| Compound | Symmetry | Case | Method | Remark | Result |
|---|---|---|---|---|---|
| CuAs | P-3m1, no. 164 | - | r²SCAN | - | ρλ perpendicular to the c-axis 9.437 10⁻¹⁶ Ω m²; c-axis resistivity scaling figure of merit (ρ0λ) 16.86 10⁻¹⁶ Ω m² |
| NaPr2IrO6 | P21/c, no. 14 | (010)-oriented surface, top layer O, then O, from the bulk band edges | r²SCAN | 4f levels left out | E_vac − E_CBM 4.31 eV |
| CaCu4Al8 | I4/mmm, no. 139 | - | r²SCAN | - | percent expansion of the a axis for 1% volume expansion 0.34; relative change in cell parameter c (%) for a relative volume change of 1% 0.32 |
| InGa3As2P2 | Pmm2 | - | PBE0-1/3 | - | calculated minimum vertical band gap 2.585 eV |
| K2H6SiO6 | R-3, no. 148 | - | r²SCAN | - | lowest zone-centre optic mode frequency (negative when imaginary) 115.7 1/cm; mean clamped-ion dielectric constant 2.458; directionally averaged long-wavelength refractive index 1.568; Δn (ne − no) 0.022 |
| Pb5Po2S3 | R-3m, no. 166 | - | r2SCAN+rVV10 | - | mean atomic volume 30.3 Å³ per atom |
| Sr2Rh4Sb3 | Cmce | - | r²SCAN | - | per-atom electron population of the occupied Rh(4d) states 8.6; rhodium 4d band centre (filled states only, Fermi level at zero) -2.28 eV; per-atom electron population of the occupied Sb(5s) states 1.6; antimony 5s band centre (filled states only, Fermi level at zero) -10.12 eV; per-atom electron population of the occupied Sb(5p) states 3.5; antimony 5p band centre (filled states only, Fermi level at zero) -3.83 eV |
| MnCu4In | F-43m, no. 216 | noncollinear tetrahedral spin configuration | GGA-PBEsol | doubtful | relative total energy (ferromagnetic start = 0) 65.41 meV per Mn atom |